{"compound": "Co2Au2TeO6", "space_group": "C2/m", "method": "LDA+U", "remark": "another spin order may be lower", "net moment [μB/formula unit]": 5.99}
{"compound": "Mg2Li2Te3", "space_group": "R-3m", "method": "r2SCAN+rVV10", "total magnetic moment [μB/formula unit]": 0.00}
{"compound": "Al4MgSc", "space_group": "F-43m", "method": "r2SCAN meta-GGA", "magnetic moment [μB per formula unit]": 0.00}
{"compound": "Bi9Cu2Pr3Ca6", "space_group": "P-3", "method": "DFT (PBE)", "remark": "4f moments left out", "magnetic moment [μB per formula unit]": 0.00}
{"compound": "Cu12Ga3Ge", "space_group": "P4/mmm", "method": "r2SCAN meta-GGA", "total spin moment [μB per formula unit]": 0.00}
{"compound": "Mg2TiVN4", "space_group": "I-4m2", "method": "DFT (PBEsol)", "magnetic moment per formula unit [μB]": 0.00}
{"compound": "V2Sr5Ba2O11", "space_group": "I4/mmm", "method": "r2SCAN+U", "magnetic moment [μB/formula unit]": 0.00}
{"compound": "TaRuAgO5", "space_group": "Pbam", "method": "r2SCAN meta-GGA", "total magnetic moment [μB per formula unit]": 0.00}
{"compound": "KNaTiF6", "space_group": "Pna21", "method": "r2SCAN+rVV10", "total spin moment per formula unit [μB]": 0.00}
{"compound": "VMnKO4", "space_group": "Cmcm", "method": "r2SCAN+U", "magnetic moment [μB/formula unit]": 0.00}
{"compound": "neodymium manganite", "space_group": "Pnma", "method": "r2SCAN+U", "remark": "4f moments left out", "total moment μ_tot [μB per formula unit]": 4.0}
{"compound": "Ir2RhCoFe4", "space_group": "R-3m", "method": "r2SCAN meta-GGA", "net moment per formula unit [μB]": 17.86}